Hg$_{2}$GeSiBi$_{4}$ (space group I$\bar{4}$)
functional: AM05
volume of the conventional unit cell: 551.0 Å³
number of formula units Z: 2

calcium chloride (space group Pnma)
functional: CHGNet 0.3.0+D3(BJ) (machine-learned potential)
remark: doubtful: it relaxed to a cell whose proportions differ from the given one's by over 8%
volume of the conventional unit cell: 337.1 Å³
number of atoms in the cell: 12
volume per atom: 28.10 Å³

CaCu$_{4}$In (space group F$\bar{4}$3m)
functional: SevenNet-0 (machine-learned potential)
volume of the conventional unit cell (Z = 4): 382.6 Å³
volume per atom: 15.94 Å³

KBiHgF$_{6}$ (space group P$\bar{3}$1c)
functional: r2SCAN
volume of the conventional unit cell (18 atoms): 343.4 Å³
volume per atom: 19.08 Å³

Sc3CuIn2 (space group P4/mmm)
functional: HSE06
volume of the conventional unit cell: 124.5 Å³
number of atoms in the cell: 6

PbSr$_{3}$F$_{8}$ (space group C2/m)
functional: PBE+D3
volume of the conventional unit cell (Z = 2): 411.0 Å³

NaCl-type tin monosulfide
functional: PBEsol
volume of the conventional unit cell: 188.8 Å³
number of atoms in the cell: 8

Ga2AlAs2Sb (space group Cm)
functional: PBE
volume of the conventional unit cell: 618.0 Å³
number of formula units Z: 4